Calculated properties

At the rigid-ion Morse (force field) level, ZrSi2O6 in C222 shows a unit cell volume of 319.3 Å³ and a number of formula units Z of 2.
According to PBE+U, CoO6RhSr3 in C2/c, no. 15 has a unit cell volume of 605.9 Å³, a number of atoms in the cell of 44 and a volume per atom of 13.77 Å³.
At the HSE06 level, Ag2S2Sr in P-3m1, no. 164 shows a conventional cell volume (5 atoms) of 112.2 Å³ and a volume per atom of 22.44 Å³.
At the r2SCAN level, CaMgO5Rh2 in P2_1/m, no. 11 shows a volume of the conventional unit cell (Z = 8) of 762.5 Å³.
According to rev-vdW-DF2, LiPSn in R-3m, no. 166 has a cell volume (hexagonal axes) of 374.6 Å³, a number of atoms in the cell of 18 and a volume per atom of 20.81 Å³.
At the r2SCAN level, NTiV in P2_1/c, no. 14 shows a volume of the conventional unit cell of 134.7 Å³ and a number of formula units Z of 4.
According to LDA, Au5Zn in C2/m, no. 12 has a volume of the unit cell (Z = 8) of 768.5 Å³.
At the r2SCAN+rVV10 level, lithium zinc thiophosphate in I-4, no. 82 shows a unit-cell volume of 292.3 Å³, a number of atoms in the cell of 14 and a volume per atom of 20.88 Å³.
According to r2SCAN+SOC, Pt2Ta in Cmcm, no. 63 has a unit-cell volume (Z = 4) of 192.8 Å³.
At the rVV10 level, BLi2Pt3 in P4_332, no. 212 shows a conventional cell volume (Z = 4) of 327.6 Å³.
According to PBEsol, ordered Zn0.5Cd0.5O in P4/mmm, no. 123 has a unit cell volume (4 atoms) of 45.98 Å³ and a volume per atom of 11.49 Å³.
At the r2SCAN level, Ge3MgTb2 in Pnma, no. 62 shows a cell volume of 532.6 Å³ and a number of atoms in the cell of 24.
At the r2SCAN+rVV10 level, titanium tetrafluoride in I4/mmm, no. 139 shows a cell volume (10 atoms) of 117.5 Å³.
At the r2SCAN level, Ga4Mn5Zn in P4/mmm, no. 123 shows a unit cell volume (10 atoms) of 140.9 Å³.
At the vdW-DF-cx level, cubic potassium tantalate shows a unit cell volume (5 atoms) of 63.93 Å³ and a volume per atom of 12.79 Å³.
At the PBEsol level, Ba2LaO6Ta in P4/mmm, no. 123 shows a cell volume V of 163.6 Å³, a number of atoms in the cell of 10 and a volume per atom of 16.36 Å³.
According to rev-vdW-DF2, SrTe2 in I4/mcm has a cell volume V (12 atoms) of 411.5 Å³ and a volume per atom of 34.29 Å³.
According to r2SCAN+rVV10, barium triselenide in P-42_1m, no. 113 has a volume of the unit cell of 226.2 Å³ and a number of atoms in the cell of 8.
According to r2SCAN+rVV10, Br9Fr3Sb2 in P-3m1, no. 164 has a unit cell volume (14 atoms) of 523.0 Å³.
At the OFR2 level, AgHgLa4MgSn in Pmmm, no. 47 shows a volume of the unit cell (Z = 1) of 231.2 Å³.
At the r2SCAN+rVV10 level, KGaTe2 in Fdd2 shows a unit cell volume of 1134 Å³ and a number of formula units Z of 8.
According to PBEsol, ordered In0.5Ga1.5O3 in Cm, no. 8 has a unit cell volume (20 atoms) of 228.6 Å³.
At the optB86b-vdW level, chalcopyrite copper aluminum ditelluride shows a cell volume V of 441.3 Å³ and a number of atoms in the cell of 16.
According to TM, BaPt3Cu2 in P6/mmm has a unit cell volume (6 atoms) of 105.8 Å³.
At the r2SCAN level, Ge4LiLu4 in Pnma, no. 62 shows a cell volume V (Z = 4) of 748.8 Å³.
According to PBEsol, TaNbCo4 in F-43m has a unit cell volume (24 atoms) of 292.3 Å³.
At the LDA level, Li2HgBr4 in I-4 shows a unit cell volume of 367.3 Å³ and a number of formula units Z of 2.
According to PBE, PPt2SnY in P4/nmm, no. 129 has a unit cell volume of 199.0 Å³ and a number of formula units Z of 2.
According to r2SCAN, FrCsSe2 in R3m has a unit-cell volume (hexagonal axes, 12 atoms) of 584.3 Å³.
According to r2SCAN, PdTi4 in I4/mmm, no. 139 has a unit cell volume of 164.6 Å³, a number of formula units Z of 2 and a volume per atom of 16.46 Å³.
According to PET-MAD-S 1.6 (machine-learned potential), Ag2Au3Pt in P4mm, no. 99 has a cell volume of 103.4 Å³, a number of atoms in the cell of 6 and a volume per atom of 17.23 Å³.
According to PET-OMat-S (machine-learned potential), Cs2SCl4Br2 in I4/mmm has a conventional cell volume (Z = 2) of 613.8 Å³ and a volume per atom of 34.10 Å³.